First-principles data

r2SCAN meta-GGA run on Cu (space group Fm-3m) finished: cell volume (4 atoms) = 46.03 Å³
MS2 run on Hf2SiC (space group P63/mmc) finished: conventional cell volume (Z = 2) = 121.5 Å³
DFT-LDA run on TaP (space group P63/mmc) finished: unit cell volume = 73.67 Å³, number of formula units Z = 2
MACE-MPA-0 (machine-learned potential) run on Zn4Ni2Mn (space group R-3m) finished: cell volume V (hexagonal axes, 21 atoms) = 280.4 Å³
r²SCAN+rVV10+SOC run on PbMgS2 (space group P63mc) finished: cell volume (8 atoms) = 203.5 Å³, volume per atom = 25.44 Å³
r²SCAN+rVV10 run on beta-KrF2 finished: volume of the unit cell (6 atoms) = 115.1 Å³
HSE06 hybrid DFT run on mullite-type Fe4Bi2O9 finished: unit cell volume (Z = 2) = 410.4 Å³
PBE+D3(BJ) run on SnZr2TaSe3S5 (space group P3m1) finished: cell volume (12 atoms) = 261.6 Å³
r2SCAN meta-GGA run on IrBa3 (space group P63/mcm) finished: volume of the unit cell = 410.5 Å³, number of formula units Z = 2, volume per atom = 51.31 Å³
r2SCAN meta-GGA run on Ba2Ta7O8NS (space group P4/nmm) finished: unit-cell volume = 551.8 Å³, number of formula units Z = 2
r²SCAN+D3(BJ) run on InPdY (space group P-62m) finished: cell volume V (Z = 3) = 192.5 Å³, volume per atom = 21.39 Å³
DFT (PBEsol) run on ZrTiO4 (space group Cmmm) finished: unit cell volume = 138.4 Å³, number of atoms in the cell = 12, volume per atom = 11.53 Å³
SevenNet-0 (machine-learned potential) run on Pt6RhIr (space group P-6m2) finished: cell volume (Z = 1) = 123.2 Å³
r2SCAN meta-GGA run on La3Ge5 (space group P-62m) finished: unit cell volume = 199.2 Å³, number of atoms in the cell = 8
HSE06 hybrid DFT run on PbNb2V2O11 (space group R-3m) finished: volume of the conventional unit cell (hexagonal axes) = 721.0 Å³, number of atoms in the cell = 48
DFT (PBEsol) run on BiAuCa2 (space group Fm-3m) finished: unit cell volume (Z = 4) = 420.6 Å³, volume per atom = 26.29 Å³
r2SCAN meta-GGA run on Mn3As (space group Cmcm) finished: volume of the unit cell = 244.6 Å³, number of formula units Z = 4, volume per atom = 15.29 Å³
r2SCAN meta-GGA run on EuCs2I4 (space group I4/mmm) finished: volume of the conventional unit cell = 775.0 Å³, number of formula units Z = 2
MACE-MPA-0+D3(BJ) (machine-learned potential) run on CaSr3S4 (space group P4/mmm) finished: unit cell volume (8 atoms) = 206.6 Å³
rigid-ion Morse (force field) run on Ti3ZrO8 (space group C222) finished: cell volume V = 291.5 Å³, number of atoms in the cell = 24
DFT-LDA run on ZnGeN2 (space group P21/c) finished: conventional cell volume (16 atoms) = 184.8 Å³
rMS-RPBEl run on K2AsBr5 (space group C2) finished: unit cell volume = 773.1 Å³, number of atoms in the cell = 16, volume per atom = 48.32 Å³
rVV10 run on C4H4As8 (space group P21/c) finished: cell volume V = 593.3 Å³, number of formula units Z = 2
optB86b-vdW run on Ca2N (space group R-3m) finished: unit-cell volume (hexagonal axes) = 209.2 Å³, number of formula units Z = 3